[PET-OMat-S (machine-learned potential)] AgBS2 (P21): unit cell volume = 156.4 Å³, number of atoms in the cell = 8
[HSE06] KZnAs (P63/mmc): unit cell volume = 161.1 Å³, number of formula units Z = 2
[PET-MAD-S 1.6 (machine-learned potential)] NaKRbAs (P63mc): unit cell volume = 274.1 Å³, number of formula units Z = 2
[PBEsol] cubic perovskite TiLaO3: unit cell volume (Z = 1) = 59.69 Å³, volume per atom = 11.94 Å³
[SevenNet-0 (machine-learned potential)] Al2Mo5W (P-4m2): unit cell volume = 123.6 Å³, number of formula units Z = 1
[r2SCAN+rVV10] Sc4GeS2 (Cmcm): unit cell volume (28 atoms) = 539.0 Å³
[LDA] B1 ScSb: unit cell volume (Z = 4) = 189.1 Å³
[SevenNet-0 (machine-learned potential)] Hf2VCN2 (P-3m1): unit cell volume = 66.68 Å³, number of formula units Z = 1
[r2SCAN+rVV10] UY2Rb2S6 (C2/m): unit cell volume = 648.8 Å³, number of atoms in the cell = 22, volume per atom = 29.49 Å³
[HSE06] BiBaO2Cl (Cmcm): unit cell volume = 445.0 Å³, number of formula units Z = 4, volume per atom = 22.25 Å³
[r2SCAN+rVV10] GeSi3 (R3m): unit cell volume (hexagonal axes) = 247.2 Å³, number of formula units Z = 3, volume per atom = 20.60 Å³
[PBEsol] BaSrF4 (P4/nmm): unit cell volume = 212.4 Å³, number of formula units Z = 2